DFT results

r²SCAN+U run on rhombohedral MnCoO3 [R-3] finished: cell volume V (hexagonal axes) = 290.7 Å³, number of formula units Z = 6, volume per atom = 9.690 Å³
PBEsol run on orthorhombic Pt6Pd2Si [Immm] finished: cell volume V = 263.1 Å³, number of formula units Z = 2, volume per atom = 14.62 Å³
r²SCAN+D3(BJ) run on monoclinic Sc2TeSeCl2 [C2/c] finished: cell volume V (Z = 4) = 637.8 Å³, volume per atom = 26.57 Å³
PBEsol run on cubic GaNi4Ti [F-43m] finished: cell volume V (24 atoms) = 284.2 Å³
AM05 run on tetragonal TiZnCu2S4 [I-42m] finished: cell volume V = 300.0 Å³, number of formula units Z = 2
r²SCAN run on Sc6Sb2AsSe3 [C2/m] finished: cell volume V = 531.1 Å³, number of atoms in the cell = 24, volume per atom = 22.13 Å³
PBE run on cubic NbFeCaSrO6 [F-43m] (remark: not the ground state) finished: cell volume V = 505.1 Å³, number of formula units Z = 4
HSE06+D3 run on orthorhombic SeO2 [P212121] finished: cell volume V = 181.6 Å³, number of atoms in the cell = 12, volume per atom = 15.13 Å³
r²SCAN run on orthorhombic Au3Pt2Ba [Cmmm] finished: cell volume V = 251.1 Å³, number of atoms in the cell = 12
AM05 run on monoclinic KO3Cl [P21/m] finished: cell volume V (Z = 2) = 178.9 Å³
r²SCAN+U run on orthorhombic Co2ZnAgF8 [Cmmm] finished: cell volume V = 295.0 Å³, number of atoms in the cell = 24
PBEsol run on hexagonal SnPbPt2 [P-6m2] finished: cell volume V (Z = 1) = 83.68 Å³
HSE06 run on cubic FeLaRa2O6 [Fm-3m] (remark: not the ground state) finished: cell volume V (40 atoms) = 604.4 Å³, volume per atom = 15.11 Å³
r²SCAN+rVV10 run on monoclinic V2O5 [C2/m] finished: cell volume V (Z = 4) = 373.2 Å³
TM run on cubic Rh4YMg [F-43m] finished: cell volume V = 401.0 Å³, number of atoms in the cell = 24
r²SCAN run on orthorhombic AlCoFe2 [Pmmm] finished: cell volume V = 47.16 Å³, number of atoms in the cell = 4
PBEsol run on rhombohedral ordered Hg0.5Zn0.5Se0.5Te0.5 [R3m] finished: cell volume V (hexagonal axes) = 339.0 Å³, number of atoms in the cell = 12
r²SCAN run on orthorhombic NbZr3O8 [Pmmm] finished: cell volume V (Z = 1) = 129.8 Å³, volume per atom = 10.82 Å³
BLYP run on orthorhombic CuCa2O3 [Immm] finished: cell volume V (Z = 2) = 158.3 Å³, volume per atom = 13.19 Å³
MACE-MPA-0 (machine-learned potential) run on orthorhombic Ni3FeMn4 [Fmm2] finished: cell volume V (32 atoms) = 354.0 Å³
HSE06 run on triclinic Zn3SiO5 [P1] finished: cell volume V (Z = 1) = 113.6 Å³
r²SCAN+rVV10 run on 1T-CrSe2 finished: cell volume V = 60.78 Å³, number of atoms in the cell = 3
r²SCAN run on tetragonal ZrMgAs [P4/nmm] finished: cell volume V = 116.2 Å³, number of atoms in the cell = 6
r²SCAN run on Al finished: cell volume V = 63.58 Å³, number of atoms in the cell = 4